Formula	Symmetry	Theory	Formation energy [eV/atom]
As1 N1 O1 Th2	No. 8	r2SCAN+rVV10	-2.58
Cu1 Ir2 La2	No. 71	PET-OMat-S (machine-learned potential)	-0.59
Ni2Ga2Al	P-3m1	PET-OMat-S (machine-learned potential)	-0.48
Ag2 S4 Sn1 Zn1	No. 121	HSEsol	-0.48
Ag1 Cu1 O4 Rh1	No. 74	r2SCAN+U	-0.68
F6 Ir1 Ni1	No. 148	r2SCAN	-1.89
Co3 Pt2 Si5	No. 12	PBEsol	-0.43
Ga3 Ge2 La2	No. 12	r2SCAN	-0.69